Computed values

compound; symmetry; method; remark; net magnetic moment [μB/formula unit]
Pd5Cd; No. 12; r²SCAN; the magnetic order is undecided; 0.51
GeSe3; No. 20; r2SCAN+rVV10; -; 0.00
Ba4HfSn2RuO12; No. 166; r²SCAN; another spin order may be lower; 2.0
YMn2Sb2; No. 164; GGA-PBE; -; 0.00
TlCuS; No. 129; r2SCAN+rVV10; -; 0.00
CoAg; No. 187; optB88-vdW; another spin order may be lower; 1.64
Ba2GdInSe5; No. 36; r²SCAN; -; 0.00
CeSn3; No. 221; B3LYP; -; 1.1
B2 CuTi; Pm-3m; WC; -; 0.84
Na2AuP; No. 15; HSE06; -; 0.00
In2TeSe2; No. 109; r2SCAN+rVV10; -; 0.00
Co3Mn3Nb2O16; No. 1; r2SCAN+U; -; 10.00
Bi3AuSe2; No. 164; r²SCAN; -; 0.00
LaNdAl2O6; No. 155; r²SCAN; 4f moments left out; 0.00
Ca3VCAs2; P-6m2; GGA-PBE; another spin order may be lower; 2.32
ScVCrSn; No. 216; r²SCAN; -; 0.00